Task: estimate the r2SCAN result for MgP2N4 [R-3].
Answer: unit cell volume (hexagonal axes) 1353 Å³, number of formula units Z 18 and volume per atom 10.74 Å³

Task: estimate the r2SCAN result for Ta3Nb2CrC6 [P3m1, #156].
Answer: unit cell volume (Z = 1) 130.6 Å³

Task: estimate the PBEsol result for Sr2CdSe2F2 [P-4m2, #115].
Answer: conventional cell volume (7 atoms) 151.6 Å³

Task: estimate the r²SCAN+rVV10 result for Tb3SbSe3 [I4_132, #214].
Answer: unit-cell volume (Z = 8) 1656 Å³

Task: estimate the PBEsol result for Dy5Lu3Ir2In2 [F-43m, #216].
Answer: conventional cell volume 2380 Å³ and number of atoms in the cell 96

Task: estimate the PBEsol result for Sc4Mn4PbSi3 [I4mm, #107].
Answer: volume of the unit cell (24 atoms) 397.4 Å³

Q: What does r2SCAN give for Be2NiPdO6 [R3]?
A: The cell volume V (hexagonal axes, Z = 3) is 267.1 Å³.

Q: What does r2SCAN give for Al2SSe2 [Cc, #9]?
A: The unit cell volume (Z = 4) is 487.3 Å³.

Task: estimate the PET-MAD-S 1.6 (machine-learned potential) result for ScTlGeBr6 [P312, #149].
Answer: cell volume 317.1 Å³ and number of atoms in the cell 9

Task: estimate the PBEsol result for β-Ta [P42/mnm].
Answer: cell volume (30 atoms) 542.0 Å³

Task: estimate the r2SCAN result for Cu4Al3 [R3m, #160].
Answer: unit cell volume (hexagonal axes) 276.4 Å³ and number of formula units Z 3

Q: What does PBE+D3(BJ) give for Ta2ReMoS8 [Pmm2, #25]?
A: The unit cell volume (12 atoms) is 213.5 Å³.